Calculated properties

GaIrLa2 (#11)
functional: r²SCAN
unscreened plasma energy of free electrons: 3.24 eV
least unscreened plasma energy over polarisations: 2.80 eV
lowest plasmon: 12.37 eV
plasmonic quality −ε1/ε2 at 633 nm: 0.18
sunlight absorbed by an opaque piece: 41 %
daylight through a 10 nm film: 35 %

AuMg3Pd2 (#123)
functional: r²SCAN
unscreened plasma energy of free electrons: 7.45 eV
least unscreened plasma energy over polarisations: 7.32 eV
lowest plasmon: 13.85 eV
plasmonic quality −ε1/ε2 at 633 nm: 1.5
sunlight absorbed by an opaque piece: 20 %
daylight through a 10 nm film: 39 %

Cu4InZn (#216)
functional: r²SCAN
unscreened plasma energy of free electrons: 7.76 eV
lowest plasmon: 12.00 eV
plasmonic quality −ε1/ε2 at 633 nm: 0.83
sunlight absorbed by an opaque piece: 25 %
daylight through a 10 nm film: 24 %
mean interband ε2 from 800 to 2500 nm: 19

As3Bi2Sn (#139)
functional: r2SCAN+rVV10
unscreened plasma energy of free electrons: 5.91 eV
least unscreened plasma energy over polarisations: 5.69 eV
lowest plasmon: 5.78 eV
plasmonic quality −ε1/ε2 at 633 nm: 1.9
sunlight absorbed by an opaque piece: 14 %
daylight through a 10 nm film: 11 %

CrMn5V4 (#123)
functional: r²SCAN
unscreened plasma energy of free electrons: 4.33 eV
lowest plasmon: 15.47 eV
sunlight absorbed by an opaque piece: 47 %
daylight through a 10 nm film: 27 %
width of hyperbolic range: 0.00 eV
mean interband ε2 from 800 to 2500 nm: 20

RhZr3 (#123)
functional: r²SCAN
unscreened plasma energy of free electrons: 4.25 eV
least unscreened plasma energy over polarisations: 3.98 eV
lowest plasmon: 10.50 eV
plasmonic quality −ε1/ε2 at 633 nm: 0.36
sunlight absorbed by an opaque piece: 36 %
daylight through a 10 nm film: 21 %

BRhRu2Zr (#123)
functional: r²SCAN
unscreened plasma energy of free electrons: 4.13 eV
least unscreened plasma energy over polarisations: 3.54 eV
lowest plasmon: 13.87 eV
sunlight absorbed by an opaque piece: 49 %
daylight through a 10 nm film: 21 %
width of hyperbolic range: 0.00 eV

BaGe3Sr (#63)
functional: r²SCAN
unscreened plasma energy of free electrons: 3.27 eV
least unscreened plasma energy over polarisations: 2.09 eV
lowest plasmon: 11.80 eV
plasmonic quality −ε1/ε2 at 633 nm: 0.03
sunlight absorbed by an opaque piece: 55 %
daylight through a 10 nm film: 42 %

ScAl3Ge3 (R-3)
functional: r²SCAN
unscreened plasma energy of free electrons: 2.14 eV
least unscreened plasma energy over polarisations: 1.87 eV
lowest plasmon: 15.75 eV
sunlight absorbed by an opaque piece: 52 %
daylight through a 10 nm film: 21 %
width of hyperbolic range: 0.00 eV

Ag12Ba (#139)
functional: r²SCAN
unscreened plasma energy of free electrons: 4.95 eV
least unscreened plasma energy over polarisations: 4.57 eV
lowest plasmon: 7.18 eV
plasmonic quality −ε1/ε2 at 633 nm: 2.2
sunlight absorbed by an opaque piece: 20 %
daylight through a 10 nm film: 43 %

TmZn3 (Pnma)
functional: r²SCAN
unscreened plasma energy of free electrons: 3.99 eV
least unscreened plasma energy over polarisations: 3.29 eV
lowest plasmon: 13.76 eV
plasmonic quality −ε1/ε2 at 633 nm: 0.18
sunlight absorbed by an opaque piece: 39 %
daylight through a 10 nm film: 22 %

ErPdIn (P-62m)
functional: r²SCAN
unscreened plasma energy of free electrons: 3.93 eV
least unscreened plasma energy over polarisations: 3.08 eV
plasmonic quality −ε1/ε2 at 633 nm: 0.06
sunlight absorbed by an opaque piece: 44 %
daylight through a 10 nm film: 28 %
mean interband ε2 from 800 to 2500 nm: 28

CuHf2Sb3 (#115)
functional: r²SCAN
unscreened plasma energy of free electrons: 3.93 eV
least unscreened plasma energy over polarisations: 2.17 eV
lowest plasmon: 17.23 eV
plasmonic quality −ε1/ε2 at 633 nm: 0.10
sunlight absorbed by an opaque piece: 48 %
daylight through a 10 nm film: 33 %

AsRhSr (#109)
functional: r²SCAN
unscreened plasma energy of free electrons: 2.84 eV
lowest plasmon: 13.45 eV
plasmonic quality −ε1/ε2 at 633 nm: 0.40
sunlight absorbed by an opaque piece: 48 %
daylight through a 10 nm film: 41 %
width of hyperbolic range: 0.00 eV

AgPd8Sb2 (#71)
functional: r²SCAN
unscreened plasma energy of free electrons: 4.70 eV
least unscreened plasma energy over polarisations: 4.12 eV
plasmonic quality −ε1/ε2 at 633 nm: 0.47
sunlight absorbed by an opaque piece: 35 %
daylight through a 10 nm film: 27 %
width of hyperbolic range: 0.00 eV

HfZrPd2 (P4/mmm)
functional: r²SCAN
unscreened plasma energy of free electrons: 6.41 eV
least unscreened plasma energy over polarisations: 6.34 eV
lowest plasmon: 11.61 eV
plasmonic quality −ε1/ε2 at 633 nm: 1.1
sunlight absorbed by an opaque piece: 33 %
daylight through a 10 nm film: 52 %

SnZr7 (#225)
functional: r²SCAN
unscreened plasma energy of free electrons: 4.31 eV
lowest plasmon: 16.25 eV
plasmonic quality −ε1/ε2 at 633 nm: 0.13
sunlight absorbed by an opaque piece: 37 %
daylight through a 10 nm film: 24 %
mean interband ε2 from 800 to 2500 nm: 46

La4NaSe5 (#87)
functional: r2SCAN+rVV10
unscreened plasma energy of free electrons: 3.78 eV
least unscreened plasma energy over polarisations: 3.30 eV
lowest plasmon: 1.70 eV
width of clear window above plasmon: 0.09 eV
sunlight absorbed by an opaque piece: 59 %
daylight through a 10 nm film: 73 %

AuCu3Pt2 (#123)
functional: r²SCAN
unscreened plasma energy of free electrons: 6.73 eV
least unscreened plasma energy over polarisations: 6.31 eV
plasmonic quality −ε1/ε2 at 633 nm: 0.65
sunlight absorbed by an opaque piece: 31 %
daylight through a 10 nm film: 28 %
width of hyperbolic range: 0.00 eV

Al5Co2Y (#71)
functional: r²SCAN
unscreened plasma energy of free electrons: 4.28 eV
least unscreened plasma energy over polarisations: 3.63 eV
lowest plasmon: 16.07 eV
sunlight absorbed by an opaque piece: 43 %
daylight through a 10 nm film: 25 %
width of hyperbolic range: 0.00 eV

PRhRu (#216)
functional: r²SCAN
unscreened plasma energy of free electrons: 7.47 eV
lowest plasmon: 21.71 eV
plasmonic quality −ε1/ε2 at 633 nm: 0.32
sunlight absorbed by an opaque piece: 32 %
daylight through a 10 nm film: 35 %
mean interband ε2 from 800 to 2500 nm: 26

Mg2Rh12B7 (P-6)
functional: r²SCAN
unscreened plasma energy of free electrons: 2.21 eV
least unscreened plasma energy over polarisations: 2.09 eV
lowest plasmon: 16.85 eV
plasmonic quality −ε1/ε2 at 633 nm: 0.08
sunlight absorbed by an opaque piece: 40 %
daylight through a 10 nm film: 21 %

As2CaLaRh5 (#123)
functional: r²SCAN
unscreened plasma energy of free electrons: 3.80 eV
least unscreened plasma energy over polarisations: 3.50 eV
lowest plasmon: 12.10 eV
plasmonic quality −ε1/ε2 at 633 nm: 0.39
sunlight absorbed by an opaque piece: 40 %
daylight through a 10 nm film: 28 %

NiRuScZr (#216)
functional: r²SCAN
unscreened plasma energy of free electrons: 4.11 eV
least unscreened plasma energy over polarisations: 3.95 eV
lowest plasmon: 13.21 eV
sunlight absorbed by an opaque piece: 44 %
daylight through a 10 nm film: 30 %
mean interband ε2 from 800 to 2500 nm: 37

CuNi2Zn (#123)
functional: r²SCAN
unscreened plasma energy of free electrons: 4.63 eV
lowest plasmon: 14.31 eV
plasmonic quality −ε1/ε2 at 633 nm: 0.39
sunlight absorbed by an opaque piece: 37 %
daylight through a 10 nm film: 27 %
width of hyperbolic range: 0.00 eV

CuIn2Nb (#123)
functional: r²SCAN
unscreened plasma energy of free electrons: 4.27 eV
least unscreened plasma energy over polarisations: 4.22 eV
lowest plasmon: 13.69 eV
sunlight absorbed by an opaque piece: 53 %
daylight through a 10 nm film: 26 %
width of hyperbolic range: 0.00 eV

Ca2CuPd3Sb4 (#115)
functional: r²SCAN
unscreened plasma energy of free electrons: 4.06 eV
least unscreened plasma energy over polarisations: 3.54 eV
lowest plasmon: 2.19 eV
width of clear window above plasmon: 0.00 eV
plasmonic quality −ε1/ε2 at 633 nm: 0.55
sunlight absorbed by an opaque piece: 42 %

PtAgAu2 (P4/mmm)
functional: r²SCAN
unscreened plasma energy of free electrons: 6.77 eV
least unscreened plasma energy over polarisations: 6.71 eV
lowest plasmon: 22.02 eV
plasmonic quality −ε1/ε2 at 633 nm: 0.49
sunlight absorbed by an opaque piece: 34 %
daylight through a 10 nm film: 30 %

CNSb2Sc4 (#164)
functional: r²SCAN
unscreened plasma energy of free electrons: 4.54 eV
least unscreened plasma energy over polarisations: 1.85 eV
lowest plasmon: 14.69 eV
plasmonic quality −ε1/ε2 at 633 nm: 0.17
sunlight absorbed by an opaque piece: 42 %

Ag2In3NiY3 (#189)
functional: r²SCAN
unscreened plasma energy of free electrons: 3.64 eV
least unscreened plasma energy over polarisations: 2.69 eV
lowest plasmon: 12.60 eV
plasmonic quality −ε1/ε2 at 633 nm: 0.02
sunlight absorbed by an opaque piece: 44 %
daylight through a 10 nm film: 28 %

LaMg2Y (#123)
functional: r²SCAN
unscreened plasma energy of free electrons: 2.87 eV
lowest plasmon: 10.78 eV
plasmonic quality −ε1/ε2 at 633 nm: 0.33
sunlight absorbed by an opaque piece: 40 %
daylight through a 10 nm film: 28 %
width of hyperbolic range: 0.00 eV

SbSe2TeY4 (#10)
functional: r2SCAN+rVV10
unscreened plasma energy of free electrons: 3.71 eV
least unscreened plasma energy over polarisations: 3.29 eV
lowest plasmon: 15.82 eV
sunlight absorbed by an opaque piece: 52 %
daylight through a 10 nm film: 61 %
width of hyperbolic range: 0.14 eV